First-principles data

| Compound | Symmetry | Theory | Remark | Result |
|---|---|---|---|---|
| NaH4I | Immm | r2SCAN+rVV10 | - | volume of the conventional unit cell 246.7 Å³; number of formula units Z 2 |
| TiScBiO6 | I4 | r²SCAN | - | conventional cell volume 1089 Å³; number of formula units Z 8; volume per atom 15.12 Å³ |
| Ca3Ce2ZrP6 | C2/m | r²SCAN | - | cell volume V 565.2 Å³; number of formula units Z 2 |
| ScGa2AsS3 | Cm | DFT-LDA | - | unit-cell volume (14 atoms) 322.9 Å³; volume per atom 23.07 Å³ |
| SnCd3SeTe3 | P4/mmm | GGA-PBEsol | - | cell volume (8 atoms) 214.8 Å³ |
| calcite CaCO3 | - | r2SCAN+rVV10 | - | conventional cell volume (hexagonal axes) 363.0 Å³; number of formula units Z 6 |
| B1 PbTe | - | optB88-vdW | - | unit-cell volume (Z = 4) 281.4 Å³ |
| RhCo2Sc6 | Immm | r²SCAN | - | unit cell volume (Z = 4) 675.4 Å³; volume per atom 18.76 Å³ |
| CuNiMg2 | P4/mmm | r²SCAN | - | unit cell volume (4 atoms) 57.84 Å³ |
| AlBe3 | P-6m2 | r²SCAN | doubtful: it relaxed to a cell whose proportions differ from the given one's by over 8% | unit-cell volume (Z = 1) 42.60 Å³; volume per atom 10.65 Å³ |
| Ti3Se2Te4 | P3m1 | PBE+D3(BJ) | - | conventional cell volume (9 atoms) 213.0 Å³ |
| Au5TiAs | P4/mmm | PET-OMat-S (machine-learned potential) | - | unit-cell volume (7 atoms) 133.6 Å³; volume per atom 19.09 Å³ |
| Zr2RhZn | Fm-3m | optPBE-vdW | - | conventional cell volume 295.3 Å³; number of formula units Z 4 |
| Au2In2Sb | P-3m1 | PET-MAD-S 1.6 (machine-learned potential) | - | unit cell volume (Z = 1) 119.1 Å³ |
| Mn2Al9 | Cmcm | r²SCAN | - | unit cell volume (Z = 4) 657.8 Å³ |
| LaAcBiN | P4/nmm | r2SCAN+rVV10 | - | unit-cell volume (8 atoms) 232.1 Å³ |